[DFT-PBEsol] Ni5SnSi4 (Cmc21, no. 36): conventional cell volume = 516.4 Å³, number of formula units Z = 4
[DFT (r2SCAN)] Ti3Fe3C (Fd-3m, no. 227): cell volume = 1428 Å³, number of formula units Z = 16, volume per atom = 12.75 Å³
[DFT-PBE] SrTiO3 (Amm2, no. 38): volume of the conventional unit cell = 123.1 Å³, number of atoms in the cell = 10, volume per atom = 12.31 Å³
[DFT (r2SCAN)] Y2ScAu2 (P4/mbm, no. 127): volume of the unit cell = 241.3 Å³, number of atoms in the cell = 10
[DFT (r2SCAN)] KAlSeS (C2, no. 5): unit cell volume = 456.3 Å³, number of atoms in the cell = 16
[r²SCAN+U] LaY3Ti4O12 (Pm): volume of the conventional unit cell (20 atoms) = 238.0 Å³, volume per atom = 11.90 Å³
[DFT (r2SCAN)] Ba6PtAu (P-31c, no. 163): volume of the unit cell (Z = 2) = 831.0 Å³, volume per atom = 51.94 Å³
[MACE-MPA-0 (machine-learned potential)] ScTaCo (P4/nbm): unit cell volume = 400.5 Å³, number of formula units Z = 8, volume per atom = 16.69 Å³
[r²SCAN+rVV10] C22H18N4O2S2 (P-1): unit-cell volume = 478.6 Å³, number of formula units Z = 1
[PET-OMat-S (machine-learned potential)] Bi2Se3 (P21/m, no. 11): volume of the conventional unit cell (10 atoms) = 328.0 Å³
[LAK] PbVO3Cl (Pnma, no. 62): cell volume V (Z = 4) = 399.8 Å³
[DFT-PBEsol] ScTa2Al4 (I4/mmm, no. 139): unit cell volume (Z = 2) = 244.2 Å³, volume per atom = 17.44 Å³
[DFT (r2SCAN)] GdLu7O12 (I212121): cell volume = 1130 Å³, number of atoms in the cell = 80, volume per atom = 14.12 Å³
[AM05] Ni2TiIn (Fm-3m, no. 225): unit cell volume (Z = 4) = 219.5 Å³
[rVV10] Ga2Ge3S3Te3 (R3m, no. 160): unit cell volume (hexagonal axes) = 818.6 Å³, number of atoms in the cell = 33
[AM05] AgZnGe (F-43m, no. 216): unit-cell volume (12 atoms) = 221.9 Å³